Simulation summary

We ran r2SCAN on La<sub>2</sub>YCu<sub>2</sub> (No. 127) and found that its C11 is 60.3 GPa, its C12 is 56.2 GPa, its C13 is 36.4 GPa, its C33 is 74.7 GPa, its C44 is 14.1 GPa and its C66 is 19.1 GPa. When ZnC<sub>2</sub>O<sub>4</sub>·2H<sub>2</sub>O (No. 15) is calculated with r²SCAN+rVV10, the C46 is -1.0 GPa. We ran r2SCAN on Nb2V2GeSi (P4mm) and found that its C11 is 239 GPa, its C12 is 224 GPa, its C13 is 102 GPa, its C33 is 380 GPa, its C44 is 111 GPa and its C66 is 192 GPa. We ran r²SCAN+U on NiIn2SnO6 (R3) and found that its C11 is 305 GPa, its C12 is 154 GPa, its C13 is 115 GPa, its C33 is 232 GPa, its C44 is 72.1 GPa and its C14 is 7.2 GPa. When CuZnP<sub>2</sub>O<sub>7</sub> (No. 2) is calculated with r2SCAN, the C11 is 182 GPa, the C12 is 120 GPa, the C13 is 103 GPa, the C22 is 282 GPa, the C23 is 84.0 GPa and the C33 is 159 GPa. We ran r2SCAN on La<sub>2</sub>In<sub>3</sub>Si<sub>2</sub> (No. 12) and found that its C46 is -0.5 GPa. When DyTiO3Cl (C2/m) is calculated with r2SCAN, the C46 is 5.4 GPa. When Sr<sub>3</sub>CuTa<sub>2</sub>O<sub>9</sub> (No. 12) is calculated with r2SCAN (remark: elastically unstable), the C46 is 82.1 GPa. When LaPd<sub>2</sub>In (No. 194) is calculated with r2SCAN, the C11 is 144 GPa, the C12 is 81.5 GPa, the C13 is 60.9 GPa, the C33 is 112 GPa and the C44 is 28.8 GPa. We ran r2SCAN on Ca<sub>2</sub>Pt<sub>3</sub>AgGa<sub>4</sub> (No. 115) and found that its C11 is 117 GPa, its C12 is 80.5 GPa, its C13 is 105 GPa, its C33 is 136 GPa, its C44 is 29.4 GPa and its C66 is 17.5 GPa. When Sr<sub>2</sub>Pd<sub>3</sub>Si<sub>5</sub> (No. 72) is calculated with r2SCAN, the C44 is 70.8 GPa, the C55 is 48.5 GPa and the C66 is 60.0 GPa. We ran r²SCAN+rVV10 on HgCd<sub>2</sub>Se<sub>2</sub>S (No. 36) and found that its C44 is 12.0 GPa, its C55 is 12.0 GPa and its C66 is 12.9 GPa. When Pr<sub>10</sub>C<sub>4</sub>Br<sub>15</sub> (No. 2) is calculated with r²SCAN+rVV10, the C44 is 28.2 GPa, the C55 is 10.8 GPa, the C66 is 14.0 GPa, the C14 is -3.9 GPa, the C15 is -1.9 GPa and the C16 is 3.0 GPa. When La<sub>3</sub>IrC<sub>4</sub> (No. 12) is calculated with r2SCAN, the C11 is 258 GPa, the C12 is 41.3 GPa, the C13 is 78.1 GPa, the C22 is 156 GPa, the C23 is 69.3 GPa and the C33 is 132 GPa. We ran r²SCAN+rVV10 on C<sub>6</sub>H<sub>6</sub>BrClKNO<sub>3</sub>S (No. 14) and found that its C46 is -1.0 GPa. When NbOI2 (C2) is calculated with r²SCAN+rVV10, the C44 is 19.5 GPa, the C55 is 18.2 GPa, the C66 is 11.1 GPa, the C15 is -3.2 GPa, the C25 is -0.7 GPa and the C35 is -13.2 GPa. We ran r2SCAN on AuSb<sub>2</sub>O<sub>6</sub> (No. 14) and found that its C11 is 233 GPa, its C12 is 127 GPa, its C13 is 137 GPa, its C22 is 203 GPa, its C23 is 109 GPa and its C33 is 296 GPa. When Pd<sub>2</sub>Zn<sub>3</sub>In (No. 191) is calculated with r2SCAN, the C11 is 140 GPa, the C12 is 105 GPa, the C13 is 86.3 GPa, the C33 is 224 GPa and the C44 is 42.5 GPa. When TbCoGe (No. 62) is calculated with r2SCAN, the C44 is 74.9 GPa, the C55 is 58.5 GPa and the C66 is 70.1 GPa. We ran r²SCAN+rVV10 on triclinic C5H9CdClN2S3 (#2) and found that its C44 is 5.5 GPa, its C55 is 5.8 GPa, its C66 is 7.8 GPa, its C14 is -1.0 GPa, its C15 is -0.5 GPa and its C16 is 3.7 GPa. When C<sub>23</sub>H<sub>27</sub>BrO<sub>4</sub> (No. 1) is calculated with r²SCAN+rVV10, the C45 is 0.3 GPa, the C46 is 4.7 GPa and the C56 is 1.3 GPa. When MnCr<sub>3</sub>(PO<sub>4</sub>)<sub>6</sub> (No. 1) is calculated with r²SCAN+U, the C24 is 6.6 GPa, the C25 is -4.9 GPa, the C26 is -2.2 GPa, the C34 is 3.7 GPa, the C35 is -3.6 GPa and the C36 is 2.8 GPa. We ran r2SCAN on Pd<sub>6</sub>Ag<sub>2</sub>S (No. 225) and found that its C11 is 189 GPa, its C12 is 123 GPa and its C44 is 18.0 GPa. When stannous pyrophosphate (No. 2) is calculated with r²SCAN+rVV10, the C45 is -10.1 GPa, the C46 is -0.3 GPa and the C56 is -6.8 GPa. We ran r²SCAN+rVV10 on IrNb<sub>3</sub>S<sub>8</sub> (No. 15) and found that its C46 is 5.4 GPa. We ran r²SCAN+U on SrFeTeO<sub>6</sub> (No. 5) and found that its C11 is 216 GPa, its C12 is 93.6 GPa, its C13 is 54.0 GPa, its C22 is 215 GPa, its C23 is 55.0 GPa and its C33 is 115 GPa. When La<sub>2</sub>Ir<sub>3</sub>Ga (No. 166) is calculated with r2SCAN, the C11 is 246 GPa, the C12 is 84.6 GPa, the C13 is 114 GPa, the C33 is 258 GPa, the C44 is 23.5 GPa and the C14 is 1.6 GPa. When Sc<sub>6</sub>SbAs<sub>5</sub> (No. 12) is calculated with r2SCAN, the C46 is 17.2 GPa. When MgTiCu<sub>4</sub>Zn<sub>2</sub> (No. 123) is calculated with r2SCAN, the C11 is 221 GPa, the C12 is 27.2 GPa, the C13 is 107 GPa, the C33 is 142 GPa, the C44 is 86.0 GPa and the C66 is 15.2 GPa. When Cu<sub>2</sub>InSe<sub>3</sub> (No. 9) is calculated with r2SCAN, the C11 is 101 GPa, the C12 is 50.6 GPa, the C13 is 46.5 GPa, the C22 is 99.1 GPa, the C23 is 47.4 GPa and the C33 is 103 GPa. When Ba<sub>3</sub>MgSi<sub>2</sub>O<sub>8</sub> (No. 147) is calculated with r2SCAN, the C15 is 2.6 GPa. We ran r2SCAN on Y<sub>4</sub>Pd<sub>3</sub>Zn (No. 25) and found that its C11 is 97.5 GPa, its C12 is 66.0 GPa, its C13 is 64.0 GPa, its C22 is 112 GPa, its C23 is 77.4 GPa and its C33 is 112 GPa.